DFT results

r2SCAN meta-GGA gives the neutral point defect V_O in ZrTeO5 (space group P21/c) (under oxygen-rich conditions) a formation energy of 1.44 eV.

r2SCAN+U predicts that InCrAsO6 (space group P42nm) has an electron mass (in the ab plane) of 4.8 m_e and an electron mass (along c) of 36 m_e.

r2SCAN meta-GGA predicts that K2ReF8 (space group Pnma) has an other spins edge below the valence band top of 2.14 eV and an other spins edge above the conduction band bottom of 0.82 eV.

r2SCAN meta-GGA predicts that RhPtSb4 (space group P21/c) has a unscreened plasma energy of free electrons of 3.41 eV, a least unscreened plasma energy over polarisations of 3.19 eV, a lowest plasmon of 17.40 eV, a sunlight absorbed by an opaque piece of 46 %, a daylight through a 10 nm film of 14 % and a width of hyperbolic range of 0.00 eV.

r2SCAN meta-GGA gives Ta3Cr8Al (space group P3m1) a colour CIELAB (L*) of 82, a colour CIELAB (a*) of -1, a colour CIELAB (b*) of -1 and a colour CIELAB (C*) of 1.

r2SCAN+rVV10 gives the CoAl(110)/Sc-terminated ScB2(0001) (aluminium diboride structure) interface a work of separation of 3.75 J/m², a work of adhesion (at most twice the metal's surface energy) of 3.75 J/m², a contact angle of 66 degrees and a spacing of 2.42 Å.

r2SCAN+rVV10 gives AlSiTe (space group R-3m) (remark: doubtful: two programs disagree under rev-vdW-DF2) a lattice constant c of 35.39 Å.

r2SCAN meta-GGA predicts that Ca3MoO5 (space group P63/mmc) has a formation energy of -2.65 eV per atom.

HSE06 hybrid DFT gives the neutral point defect V_Rh (next to 7 Al and 1 Ti) in TiRh6Al5 (space group Cmmm) (36-atom supercell, referenced to the pure elements) (remark: doubtful: it includes the strain energy of another functional's geometry) a formation energy of 2.21 eV.

r2SCAN meta-GGA gives Ni2SnSb (space group P-6m2) (+0.75% biaxial strain parallel to (11-20)) a volume of 17.1 Å³ per atom.

r2SCAN meta-GGA predicts that Cu2MgAsSe4 (space group I-42m) has an absorption of a small sphere in water (400 to 700 nm) of 12 μm²/μm³ and an absorption of a small sphere in water (700 to 1350 nm) of 4.8 μm²/μm³.

r2SCAN+rVV10 gives amorphous Hf92Ge8 oxide (remark: a learned potential made the glass) an electronic dielectric constant of 4.29 and a static dielectric constant of 19.0.

r2SCAN meta-GGA predicts that a statistically disordered mixed crystal of NbNi0.75Cr0.25P (space group Pnma) has a mixing energy of 20.3 meV/atom, an interaction parameter of 0.326 eV per shared site, a net spin moment of 0.08 μB/atom, a density of 7.70 g/cm³ and a volume above Vegard's law of -0.4 %.

r2SCAN+rVV10 predicts that Li2HfI6 (space group R-3) has an energy above hull of 0.0 meV/atom, a cohesive energy of 3.27 eV/atom, a density of 5.20 g/cm³ and a formation energy with spin-orbit coupling of -1.187 eV/atom.

HSE06+SOC gives Ca3SiO (space group Pm-3m) a undoped carriers of each sign (300 K) of 6.6e+14 per cm³, a undoped carriers of each sign (600 K) of 1.9e+17 per cm³ and a undoped carriers of each sign (900 K) of 1.8e+18 per cm³.

r2SCAN meta-GGA gives Pd6Te (space group R-3m) a volume of 15.9 Å³ per atom.

r2SCAN meta-GGA gives Nb3Rh4Cu (space group Pmma) a formation energy of -0.40 eV per atom.

HSE06 hybrid DFT predicts that Li2FeP4O12 (space group C2) has a calculated band gap of 4.33 eV.

AM05 predicts that SrAu2GeTe4 (space group I222) (remark: doubtful: it includes the strain energy of another functional's geometry) has a formation energy of -0.37 eV per atom.

r2SCAN+U predicts that ZnVO3 (space group P-1) has an elastic constant (C24) of -2.7 GPa, an elastic constant (C25) of -17.1 GPa, an elastic constant (C26) of 20.5 GPa, an elastic constant (C34) of 5.0 GPa, an elastic constant (C35) of -16.8 GPa and an elastic constant (C36) of 9.2 GPa.

r2SCAN meta-GGA gives Mg2Al3B10 (space group P6/mmm) a unscreened plasma energy of free electrons of 6.16 eV, a least unscreened plasma energy over polarisations of 4.59 eV, a plasmonic quality −ε1/ε2 at 633 nm of 0.23, a sunlight absorbed by an opaque piece of 38 %, a daylight through a 10 nm film of 48 % and a width of hyperbolic range of 0.10 eV.

r2SCAN+U predicts that FeCrV2O8 (space group C2/m) has a bulk over shear modulus of 2.67, a longitudinal sound speed of 7.75 km/s, a transverse sound speed of 3.87 km/s, a mean sound speed of 4.34 km/s, a Debye temperature of 565 K and a minimum lattice thermal conductivity of 1.6 W/(m K).

r2SCAN meta-GGA predicts that Ti4N5 (space group I4/m) has a nearest neighbours (Ti–N) of 2.03 Å.

HSE06 hybrid DFT predicts that the point defect Cu_Zr in ferroelectric orthorhombic ZrO2 (remark: further charges may be stable) has a zero phonon line (hole capture at charge -3) of 3.83 eV, a relaxation energy (hole capture at charge -3) of 1.62 eV, a mean phonon energy (hole capture at charge -3) of 50 meV, a lower bound on the Huang Rhys factor (hole capture at charge -3) of 32.5, a classical barrier to nonradiative capture (hole capture at charge -3) of 0.75 eV and an emission peak if radiative (hole capture at charge -3) of 2.21 eV.

HSE06 hybrid DFT predicts that Rb3VO3S (space group P21/m) has a calculated least direct gap of 4.39 eV and a calculated band gap with spin-orbit coupling of 4.38 eV.

DFT (PBEsol) predicts that hcp Dy (space group P63/mmc) (remark: 4f moments left out) has a spin moment of Dy of 0.00 μB. As measured, it has an ordered moment of 10 μB (hcp, for Dy, approximate).

r2SCAN meta-GGA gives Al8C3N4 (space group R-3m) a percent change of axes for 1 percent of volume (a) of 0.34 and a percent change of axes for 1 percent of volume (c) of 0.33.

r2SCAN meta-GGA predicts that Sc4AuC2Bi (space group P-6m2) has a resistivity times mean free path along worst axis of 163 ×10⁻¹⁶ Ω m² and a spin polarisation of current of 5 %.

r2SCAN+D4 gives LiC6H4O3N·H2O (space group P21/c) a bulk modulus of 24 GPa.

r2SCAN meta-GGA gives ordered W0.5Mo0.5B4 (space group P-6m2) a reflectance at 58.4 nm by TDDFT of 43.6 %, a reflectance at 30.4 nm by TDDFT of 0.76 %, a depth of absorption at 58.4 nm by TDDFT of 6.5 nm and a depth of absorption at 30.4 nm by TDDFT of 21.4 nm.

DFT (PBEsol) gives TlPb2 (space group P-3m1) a volume of 29.6 Å³ per atom.

r2SCAN+rVV10 predicts that SbF5 (space group C2/c) has a bulk over shear modulus of 1.34, a longitudinal sound speed of 3.14 km/s, a transverse sound speed of 1.92 km/s, a mean sound speed of 2.12 km/s, a Debye temperature of 266 K and a minimum lattice thermal conductivity of 0.69 W/(m K).